Computed values

YSeCl (Pmmn) by PBEsol, at the ground state's structure → estimated depth of Ce³⁺'s 5d level below the conduction band 0.45 eV